RbPbLu4Te4 (R-3m) was studied in r2SCAN meta-GGA, where its magnetic moment equals 0.00 μB/formula unit.
Ti₂Ta₂Co₅Ni (P4mm) was studied in DFT-LDA, where its net magnetic moment equals 0.28 μB per formula unit.
spinel CdIn₂O₄ (Fd3̄m) was studied in HSE06 hybrid DFT, where its magnetic moment per formula unit equals 0.00 μB.
CsCeMnO₃ (Cmcm) was studied in r2SCAN+U, where its net magnetic moment per formula unit equals 0.00 μB.
Within r2SCAN+rVV10, Si₁₃Se₂ (P4̄m2) is found to have a net magnetic moment per formula unit of 0.00 μB.
Within r2SCAN+rVV10, La₄IrGa₃ (Pmm2) is found to have a magnetic moment of 0.00 μB/formula unit.
Cu₂In₂HfSnO₈ (Imm2) was studied in vdW-DF-cx, where its magnetic moment per formula unit equals 0.34 μB.
Within r2SCAN+rVV10, Pd4Se (P-421c) is found to have a magnetic moment per formula unit of 0.00 μB.
Within r2SCAN+rVV10, Li2IBr (Pmc21) is found to have a total magnetic moment per formula unit of 0.00 μB.
GaV₃O₉ (P2₁/m) was studied in HSE06 hybrid DFT, where its magnetic moment per formula unit equals 0.00 μB.
ThOs2P2 (I4/mmm) was studied in r2SCAN meta-GGA, where its total spin moment equals 0.00 μB per formula unit.
Within DFT (PBE), Ti₃VO₈ (C2/m) (remark: another spin order may be lower) is found to have a net moment per formula unit of 1.00 μB.